Simulation summary

| compound | symmetry | method | remark | total spin moment per formula unit [μB] |
|---|---|---|---|---|
| thulium nickel antimonide (TmNiSb) | F4̄3m, No. 216 | HISS | other calculations of this phase find no net moment | 1.93 |
| intermetallic LiBa₂YPb₂ | P4̄m2, No. 115 | DFT-PBE | - | 0.00 |